{"formula": "W3Rh2Pt", "sg": "P4/mmm", "xc": "SevenNet-0 (machine-learned potential)", "elastic constant C44 [GPa]": 79.10, "Poisson's ratio (Hill average)": 0.427, "longitudinal speed of sound in a polycrystal [km/s]": 5.047, "transverse speed of sound in a polycrystal [km/s]": 1.798, "elastic Debye temperature [K]": 245.2}
{"formula": "InGaSeTe", "sg": "P3m1", "xc": "MACE-MPA-0+D3(BJ) (machine-learned potential)", "elastic constant C44 [GPa]": 8.19, "Poisson's ratio (Hill average)": 0.285}
{"formula": "CsFeF6", "sg": "R-3m", "xc": "MACE-MPA-0+D3(BJ) (machine-learned potential)", "remark": "doubtful: it relaxed to a cell whose proportions differ from the given one's by over 8%", "elastic constant C44 [GPa]": 13.34, "Poisson's ratio (Hill average)": 0.266, "longitudinal speed of sound in a polycrystal [km/s]": 3.398, "transverse speed of sound in a polycrystal [km/s]": 1.920, "elastic Debye temperature [K]": 238.6}
{"formula": "Zr3Ru2NiGa3", "sg": "P-62m", "xc": "PET-OMat-S (machine-learned potential)", "elastic constant C44 [GPa]": 73.60, "Poisson's ratio (Hill average)": 0.328, "longitudinal speed of sound in a polycrystal [km/s]": 5.147, "transverse speed of sound in a polycrystal [km/s]": 2.607, "elastic Debye temperature [K]": 340.2}
{"formula": "Cu5Pt7", "sg": "P3m1", "xc": "EAM (force field)", "elastic constant C44 [GPa]": 43.51, "Poisson's ratio (Hill average)": 0.376, "longitudinal speed of sound in a polycrystal [km/s]": 3.817, "transverse speed of sound in a polycrystal [km/s]": 1.704, "elastic Debye temperature [K]": 240.6}
{"formula": "LiRhTe2", "sg": "P-3m1", "xc": "PET-MAD-S 1.6 (machine-learned potential)", "elastic constant C44 [GPa]": 29.51, "Poisson's ratio (Hill average)": 0.268, "longitudinal speed of sound in a polycrystal [km/s]": 3.634, "transverse speed of sound in a polycrystal [km/s]": 2.046, "elastic Debye temperature [K]": 243.3}
{"formula": "MgSc2SiO6", "sg": "R-3", "xc": "MACE-MPA-0 (machine-learned potential)", "elastic constant C44 [GPa]": 75.70, "Poisson's ratio (Hill average)": 0.235, "longitudinal speed of sound in a polycrystal [km/s]": 8.246, "transverse speed of sound in a polycrystal [km/s]": 4.855, "elastic Debye temperature [K]": 738.6}
{"formula": "Y2Zr2Rh3", "sg": "R-3m", "xc": "MACE-MPA-0 (machine-learned potential)", "elastic constant C44 [GPa]": 43.26, "Poisson's ratio (Hill average)": 0.356, "longitudinal speed of sound in a polycrystal [km/s]": 4.304, "transverse speed of sound in a polycrystal [km/s]": 2.037, "elastic Debye temperature [K]": 245.6}
{"formula": "Ag12In3Sn", "sg": "P4/mmm", "xc": "PET-OMat-S (machine-learned potential)", "elastic constant C44 [GPa]": 27.82, "Poisson's ratio (Hill average)": 0.421}
{"formula": "Ga4PAs2Sb", "sg": "I-42m", "xc": "PET-OMat-S (machine-learned potential)", "elastic constant C44 [GPa]": 50.06, "Poisson's ratio (Hill average)": 0.229, "Vickers hardness (empirical estimate) [GPa]": 5.802, "longitudinal speed of sound in a polycrystal [km/s]": 4.705, "transverse speed of sound in a polycrystal [km/s]": 2.789, "elastic Debye temperature [K]": 316.9}
{"formula": "TaNbPdNi", "sg": "P4mm", "xc": "PET-OMat-S (machine-learned potential)", "elastic constant C44 [GPa]": 89.84, "Poisson's ratio (Hill average)": 0.371}
{"formula": "MgZrCoIn", "sg": "F-43m", "case": "in the unit cell of MgZrIrIn", "xc": "r2SCAN", "elastic constant C44 [GPa]": 53.46, "hole mass (harmonic mean over directions) [m_e]": 1.062, "shear modulus (Hill average) [GPa]": 39.69, "Young's modulus (Hill average) [GPa]": 1.32, "Poisson's ratio (Hill average)": -0.983}
{"formula": "RbRuF6 (rubidium hexafluororuthenate(V))", "sg": "R-3m", "xc": "PET-OMat-S (machine-learned potential)", "elastic constant C44 [GPa]": 2.73, "Poisson's ratio (Hill average)": 0.348, "longitudinal speed of sound in a polycrystal [km/s]": 2.417, "transverse speed of sound in a polycrystal [km/s]": 1.165, "elastic Debye temperature [K]": 150.1}
{"formula": "In6P3AsSb2", "sg": "P3m1", "xc": "PET-OMAD-S (machine-learned potential)", "elastic constant C44 [GPa]": 20.63, "Poisson's ratio (Hill average)": 0.311, "Vickers hardness (empirical estimate) [GPa]": 3.412, "longitudinal speed of sound in a polycrystal [km/s]": 3.948, "transverse speed of sound in a polycrystal [km/s]": 2.066, "elastic Debye temperature [K]": 224.6}
{"formula": "CdInBiTe", "sg": "R3m", "xc": "PET-OMat-S (machine-learned potential)", "elastic constant C44 [GPa]": 12.03, "Poisson's ratio (Hill average)": 0.305, "longitudinal speed of sound in a polycrystal [km/s]": 2.839, "transverse speed of sound in a polycrystal [km/s]": 1.504, "elastic Debye temperature [K]": 148.1}
{"formula": "HfPtO4", "sg": "I4_1md", "xc": "SevenNet-l3i5 (machine-learned potential)", "elastic constant C44 [GPa]": 71.73, "Poisson's ratio (Hill average)": 0.358, "longitudinal speed of sound in a polycrystal [km/s]": 5.577, "transverse speed of sound in a polycrystal [km/s]": 2.626, "elastic Debye temperature [K]": 382.8}